Computed values

crystal	symmetry	theory	result
CrN	I4/mmm	DFT (PBEsol)	cell volume V 33.88 Å³; number of formula units Z 2
BeSO4	I-4	r2SCAN meta-GGA	cell volume V 140.2 Å³; number of formula units Z 2
Ta-Nb compound TaNb₃	P4/nmm, tetragonal	SevenNet-0 (machine-learned potential)	cell volume V 146.3 Å³; number of formula units Z 2
AuCrSeS	R3m, rhombohedral	r2SCAN meta-GGA	cell volume V (hexagonal axes) 249.8 Å³; number of atoms in the cell 12